## Dy<sub>6</sub>O<sub>12</sub>W (R-3, rhombohedral)
r²SCAN results
volume of the conventional unit cell (hexagonal axes): 766.1 Å³
number of atoms in the cell: 57

## In<sub>2</sub>NP (P-4m2, tetragonal)
GGA-PBE results
volume of the conventional unit cell: 83.35 Å³
number of formula units Z: 1
volume per atom: 20.84 Å³

## ZnSO4 (F-43m)
MACE-MPA-0+D3(BJ) (machine-learned potential) results
volume of the conventional unit cell: 488.7 Å³
number of formula units Z: 4

## ClLi<sub>4</sub>P (R-3m, rhombohedral)
vdW-DF-cx results
volume of the conventional unit cell (hexagonal axes): 334.2 Å³
number of atoms in the cell: 18

## La3Y3Zn3AlSn2 (Imm2)
MACE-MPA-0 (machine-learned potential) results
volume of the conventional unit cell: 634.6 Å³
number of formula units Z: 2

## Ni (R-3m, rhombohedral)
EAM (force field) results
volume of the conventional unit cell (hexagonal axes, 9 atoms): 98.04 Å³

## HgMo<sub>3</sub>Te<sub>3</sub> (P6<sub>3</sub>/m, hexagonal)
r²SCAN results
volume of the conventional unit cell (Z = 2): 395.4 Å³

## AlMoNb<sub>2</sub>W<sub>2</sub> (C2/m, monoclinic)
HSE06 results
volume of the conventional unit cell (24 atoms): 388.7 Å³

## Cs<sub>3</sub>Pr<sub>2</sub>Te<sub>5</sub> (Pmm2, orthorhombic)
GGA-PBE results
volume of the conventional unit cell: 905.4 Å³
number of atoms in the cell: 20

## LaPr<sub>2</sub>Te<sub>6</sub>Tl<sub>3</sub> (C2/m, monoclinic)
r²SCAN+rVV10 results
volume of the conventional unit cell (24 atoms): 880.3 Å³

## BiLi<sub>3</sub>S<sub>4</sub> (I-42m, tetragonal)
r²SCAN+SOC results
volume of the conventional unit cell: 358.8 Å³
number of formula units Z: 2
volume per atom: 22.43 Å³

## Mg<sub>3</sub>O<sub>10</sub>P<sub>2</sub>Sn (P2<sub>1</sub>/c, monoclinic)
r²SCAN+rVV10 results
volume of the conventional unit cell: 367.4 Å³
number of atoms in the cell: 32
volume per atom: 11.48 Å³

## PtVO4 (I41md)
r²SCAN results
volume of the conventional unit cell: 248.2 Å³
number of atoms in the cell: 24

## B<sub>3</sub>InN<sub>4</sub> (Imm2, orthorhombic)
rev-vdW-DF2 results
volume of the conventional unit cell (16 atoms): 182.3 Å³

## BGaO<sub>5</sub>Si (P2<sub>1</sub>, monoclinic)
r²SCAN results
volume of the conventional unit cell (80 atoms): 799.2 Å³

## AlCsH<sub>4</sub> (F-43m, cubic)
PET-OMAD-S (machine-learned potential) results
volume of the conventional unit cell: 473.5 Å³
number of formula units Z: 4
volume per atom: 19.73 Å³